Formula  Symmetry  Theory  Result
Sr2HfReO6  Pmc21  r2SCAN  unit cell volume 522.4 Å³; number of formula units Z 4
V2ZnN  R-3m  r²SCAN+D3(BJ)-ATM  unit cell volume (hexagonal axes) 136.7 Å³; number of formula units Z 3; volume per atom 11.40 Å³
ordered MgSe0.25S0.25Te0.5  Aem2  PBEsol  unit cell volume (32 atoms) 910.3 Å³
TiV5  C2/m  r2SCAN  unit cell volume 166.3 Å³; number of formula units Z 2; volume per atom 13.86 Å³
CuAl5  P-3m1  PBEsol  unit cell volume (Z = 1) 91.54 Å³
CaIn2Se4  Cccm  r²SCAN+rVV10  unit cell volume 766.6 Å³; number of atoms in the cell 28; volume per atom 27.38 Å³
Ba5H8Cl2  R3m  r²SCAN+rVV10  unit cell volume (hexagonal axes) 923.4 Å³; number of atoms in the cell 45; volume per atom 20.52 Å³
CsMgBi  P4/nmm  r²SCAN+rVV10  unit cell volume (Z = 2) 225.2 Å³; volume per atom 37.54 Å³
Sc4Sb4SeS3  I4mm  PBEsol  unit cell volume 514.1 Å³; number of formula units Z 2
K2NbO3(OH)  Cm  r2SCAN  unit cell volume (Z = 2) 220.8 Å³
Pd  Fm-3m  PBEsol  unit cell volume 58.45 Å³; number of atoms in the cell 4; volume per atom 14.61 Å³
CsInO2  Pbca  r2SCAN  unit cell volume (Z = 16) 1350 Å³; volume per atom 21.10 Å³
PbClI  P4/nmm  r²SCAN+rVV10  unit cell volume (Z = 2) 182.1 Å³
Ca4SbAs  P4/mmm  PBEsol  unit cell volume 180.0 Å³; number of formula units Z 1
SnSi7  Amm2  PBEsol  unit cell volume 346.1 Å³; number of formula units Z 2
Y2Pd2Cu3  C2/m  r2SCAN  unit cell volume (14 atoms) 245.8 Å³
WSn2  P6222  PBE  unit cell volume (9 atoms) 178.9 Å³; volume per atom 19.88 Å³
RbTlCeF6  P42nm  r2SCAN  unit cell volume 416.2 Å³; number of formula units Z 2; volume per atom 23.12 Å³
Cu2CdGeSeTe3  Cm  HSE06  unit cell volume 439.2 Å³; number of atoms in the cell 16
Ba3AsPO2Se6  P3m1  r2SCAN  unit cell volume (13 atoms) 372.9 Å³
YB2C2  P4/mbm  PET-MAD-S 1.6 (machine-learned potential)  unit cell volume 103.9 Å³; number of formula units Z 2; volume per atom 10.39 Å³
Pb3ZrTi2O9  P4/mmm  PBE  unit cell volume 199.0 Å³; number of formula units Z 1
MnMo2CoGe2  P3m1  SevenNet-l3i5 (machine-learned potential)  unit cell volume (6 atoms) 82.64 Å³; volume per atom 13.77 Å³
LaRu2As2  I4/mmm  r2SCAN  unit cell volume 191.0 Å³; number of atoms in the cell 10; volume per atom 19.10 Å³